We ran r2SCAN + SOC on negative charge carriers (e⁻) in Fe2P-type Pd2Ge (remark: The undoped crystal's own electrons and holes change the coefficient by 10 μV/K or more up to 10²¹ per cm³ at 300 K, up to 10²¹ at 600 K and up to 10²¹ at 900 K, and the second set's often at heavier doping and lower temperature too. Those values, of which some even have their sign reversed, hang on the overlap, and on giving electrons and holes the same relaxation time. HSE06 gives these bands no gap) and found that its Seebeck coefficient at 300 K (doping 1e+18 per cm³) is 3 μV/K, its Seebeck coefficient at 300 K (doping 1e+19 per cm³) is 3 μV/K, its Seebeck coefficient at 300 K (doping 1e+20 per cm³) is 3 μV/K and its Seebeck coefficient at 300 K (doping 1e+21 per cm³) is 3 μV/K. We ran GGA-PBEsol on Mg2Ni10As3P in C2, no. 5 ((010) biaxial strain, ε = +1.5%) and found that its volume is 12.9 Å³ per atom. When P63/mmc Zr(0001) on P-3m1 La2O3(0001) is calculated with r2SCAN+rVV10, the shortest distance across is 2.15 Å and the interface dipole is 2.24 eV. When LaMg2SnGe in I4mm, no. 107 is calculated with r2SCAN meta-GGA, the states at the Fermi level per eV per atom of its element (La 5d) is 0.95, the states at the Fermi level per eV per atom of its element (La 4f) is 0.14, the states at the Fermi level per eV per atom of its element (Sn 5s) is 0.060, the states at the Fermi level per eV per atom of its element (Sn 5p) is 0.42, the states at the Fermi level per eV per atom of its element (Ge 4s) is 0.060 and the states at the Fermi level per eV per atom of its element (Ge 4p) is 0.39. When MgNb2Ir3 in P4/mmm, no. 123 is calculated with r2SCAN meta-GGA, the reflectance (450 nm) is 58 %, the reflectance (550 nm) is 58 %, the reflectance (633 nm) is 55 % and the reflectance (650 nm) is 55 %. When a (10-11) slab of Y4MgAg2Zn in R-3m, no. 166 (outermost layer a half layer of Mg, subsurface Y) is calculated with r2SCAN meta-GGA, the tensile surface stress averaged over directions is 1.1 N/m. When Li2CePaTe4 in P2/m, no. 10 is calculated with r2SCAN+rVV10, the nearest neighbours (Li–Te) is 3.02 Å, the nearest neighbours (Pa–Te) is 3.13 Å and the nearest neighbours (Ce–Te) is 3.18 Å. We ran HSE06+D3 on an atomically thin sheet of CuGeO3 in C2/m, no. 12 (1 ML) (remark: not the ground state) and found that its mean distance to the nearest neighbour is 1.794 Å, its height between the outermost atoms is 6.244 Å, its lattice constant a is 2.929 Å and its lattice constant b is 11.10 Å. We ran PBEsol+DMFT on a (10-10) slab of ZrCrGe in P-62m, no. 189 (thickness t = 17.5 Å) and found that its largest lasting moment of a d shell in the paramagnet is 3.529 μB and its largest instantaneous moment of a d shell is 3.775 μB. We ran r2SCAN meta-GGA on SrSnTeO6 in P312 (at 600 K) and found that its lattice thermal conductivity is 4.0 W/(m K), its isotopically pure lattice thermal conductivity is 4.0 W/(m K), its lattice thermal conductivity in 100 nm grains is 3.1 W/(m K), its lattice thermal diffusivity is 1.5 mm²/s, its isochoric heat capacity is 2.61 MJ/(m³ K) and its heat capacity weighted anharmonic linewidth percent of frequency is 2.4. When InAlPAs in P3m1 (at 1 GPa) is calculated with r2SCAN meta-GGA, the change in volume is -1.340 %. When V4O9 in Pnma, no. 62 (uniaxial [010] strain of +0.5%) is calculated with HISS (remark: doubtful), the calculated band gap is 1.91 eV. When KIrTe2 in P-3m1, no. 164 is calculated with SG4 (remark: without LO-TO splitting), the highest zone-center phonon is 188 cm⁻¹. We ran PBEsol+DMFT at 600 K with a fixed double counting on Ti5Ge3 in P63/mcm and found that its magnetic ions' share of the states at the poorer edge of the gap by DMFT, taken as 0 if there is no gap or a wide band sets it is 0.00 %. We ran HSE06 hybrid DFT on Na2Co2B12O21 in C2/c and found that its calculated least direct gap is 4.86 eV. When a (010) slab of Ca2AuGa in Amm2, no. 38 (thickness t = 8.2 Å) is calculated with r2SCAN+D3(BJ)-ATM+SOC, the density of states within about 0.2 eV of the Fermi level is 0.761 states/eV per atom. We ran r2SCAN meta-GGA on Zn2Ta2O7 in C2/c, no. 15 and found that its electron density of states mass is 2.2 m_e, its effective density of conduction states at 300 K is 8.2e+19 per cm³, its distance to the next conduction band is 0.23 eV, its hole mass is 3.3 m_e, its hole density of states mass is 4.6 m_e and its effective density of valence states at 300 K is 2.5e+20 per cm³. We ran r2SCAN meta-GGA on CdZn2STe2 in Imm2 and found that its lattice constant a is 4.234 Å, its lattice constant b is 4.293 Å and its lattice constant c is 18.07 Å. We ran MS2 on LaNiC2 in Amm2 and found that its formation energy is -0.22 eV per atom. When a (110) slab of MnFe2Ni in P4mm, no. 99 (thickness t = 3.4 Å) is calculated with r2SCAN meta-GGA, the work function is 4.48 eV. When KBaSb in P63/mmc is calculated with r2SCAN meta-GGA, the calculated band gap is 0.69 eV. When Zr4VWN6 in C2/m, no. 12 is calculated with LDA+SOC (remark: not the ground state), the density of states within about 0.4 eV of the Fermi level is 0.470 states/eV per atom, the largest spin moment on one atom is 0.977 μB and the largest orbital moment on one atom, in size is 0.044 μB. We ran r2SCAN with HSE06 band edges on interstitial H in Tb2S3 in Pnma (in the growth that favours it most) and found that its formation energy with Fermi level at valence band top (charge +1) is 0.09 eV and its formation energy with Fermi level at valence band top (charge -1) is 2.39 eV. We ran r2SCAN meta-GGA on AgCu2RuF8 in P-1 (remark: may be too low, without LO-TO splitting) and found that its highest phonon frequency is 527 cm-1.